| crystal | space group | method | result |
|---|---|---|---|
| ThSe3 | P21/m | the learned potential PET-MAD, at DFT's structures | MLIP formation energy -1.645 eV per atom |
| H₂Li₂Pt | Immm | the learned potential PET-MAD (at r2SCAN's structures) | MLIP formation energy -0.557 eV per atom; MLIP energy relative to the mixture of competing phases of other compositions -30 meV atom⁻¹; P_MLIP (DFT cell) 0.2 GPa |